1. antiperovskite Co₃SnN: r²SCAN unit-cell volume 56.90 Å³, number of formula units Z 1
2. monoclinic ordered CdS₀.₄Se₀.₆ [Cm, no. 8]: Stillinger-Weber (force field) unit-cell volume 530.3 Å³, number of atoms in the cell 20
3. monoclinic Mg₃Al₂Si₃N₈ [P2₁, no. 4]: r2SCAN+rVV10 unit-cell volume 336.0 Å³, number of atoms in the cell 32, volume per atom 10.50 Å³
4. Pr2TiN3 [C2/c]: r²SCAN unit-cell volume 749.8 Å³, number of atoms in the cell 48